Simulation summary

orthorhombic Ga1 Gd2 O7 Sb1 (Imma) was studied in a learned potential, harmonic, on a structure that the potential relaxed and DFT didn't, where its ratio of the lowest phonon gap's upper edge to its lower (1 if there is no gap) by a learned potential equals 1, its zero-point energy by a learned potential equals 66.4 meV per atom and its vibrational entropy at 298 K by a learned potential equals 216 J/(mol K). tetragonal Fe1 Si2 Zr2 (100) (P4/mbm) (6.1 Å slab) was studied in PBEsol+DMFT, where its electronic heat capacity coefficient γ equals 14.040 mJ/(mol K²). Within DFT-r2SCAN, monoclinic Ca2 Ir1 P2 (C2/m) is found to have an energy above hull of 88 meV/atom, a cohesive energy of 4.72 eV/atom, a states at Fermi level of 0.34 per eV per atom, an unenhanced Sommerfeld coefficient of 4.00 mJ/(mol K²), a density of 5.34 g/cm³ and a formation energy with spin-orbit coupling of -1.100 eV/atom. Within r²SCAN+U, monoclinic As1 Mn1 O6 Pt1 (C2/c) is found to have an energy above hull of 50 meV/atom, a states at Fermi level of 0.04 per eV per atom, an unenhanced Sommerfeld coefficient of 0.90 mJ/(mol K²), a density of 7.53 g/cm³ and a formation energy with spin-orbit coupling of -1.328 eV/atom. monoclinic Hf1 In2 O5 (P2<sub>1</sub>/c) was studied in PET-MAD, harmonic, at constant volume, on a structure that the potential relaxed and DFT didn't, where its harmonic heat capacity at 298 K by a learned potential equals 156.8 J/(mol K). monoclinic Al2 B2 Fe5 Si1 (Pm) was studied in DFT-r2SCAN, where its energy above hull equals 85 meV/atom, its cohesive energy equals 4.96 eV/atom, its states at Fermi level equals 0.32 per eV per atom, its unenhanced Sommerfeld coefficient equals 7.5 mJ/(mol K²) and its density equals 6.28 g/cm³. Within PBEsol+DMFT, trigonal Hf2 Se3 Te3 Ti1 (P3m1) (P = 0.5 GPa) is found to have an electronic heat capacity coefficient γ of 5.400 mJ/(mol K²). tetragonal Ge2 La1 Pd5 Sr1 (P4/mmm) was studied in DFT-r2SCAN, where its energy above hull equals 78 meV/atom, its cohesive energy equals 4.49 eV/atom, its states at Fermi level equals 0.61 per eV per atom, its unenhanced Sommerfeld coefficient equals 12.96 mJ/(mol K²) and its density equals 8.64 g/cm³. orthorhombic F11 Hf2 La1 (Ibam) was studied in DFT-r2SCAN, where its vibrational entropy (50 K) equals 36 J/(mol K), its vibrational entropy (100 K) equals 112 J/(mol K), its vibrational entropy (200 K) equals 256 J/(mol K), its vibrational entropy (298 K) equals 367 J/(mol K), its vibrational entropy (600 K) equals 589 J/(mol K) and its vibrational entropy (1000 K) equals 763 J/(mol K). FePd7 (I4/mmm) was studied in DFT-r2SCAN, where its energy above hull equals 5 meV/atom, its cohesive energy equals 4.28 eV/atom, its states at Fermi level equals 0.73 per eV per atom, its unenhanced Sommerfeld coefficient equals 13.84 mJ/(mol K²) and its density equals 11.34 g/cm³. monoclinic Ge2 Mg1 Mn1 O6 (C2/c) was studied in r²SCAN+U, where its isochoric heat capacity (50 K) equals 21 J/(mol K), its isochoric heat capacity (100 K) equals 69 J/(mol K), its isochoric heat capacity (200 K) equals 142 J/(mol K), its isochoric heat capacity (298 K) equals 182 J/(mol K), its isochoric heat capacity (600 K) equals 227 J/(mol K) and its isochoric heat capacity (1000 K) equals 241 J/(mol K). Within DFT-r2SCAN, orthorhombic SrRuO<sub>3</sub> (SRO) (Pnma) is found to have an isochoric heat capacity (50 K) of 16.0 J/(mol K), an isochoric heat capacity (100 K) of 46.0 J/(mol K), an isochoric heat capacity (200 K) of 84.5 J/(mol K), an isochoric heat capacity (298 K) of 102.0 J/(mol K), an isochoric heat capacity (600 K) of 118.0 J/(mol K) and an isochoric heat capacity (1000 K) of 122.0 J/(mol K).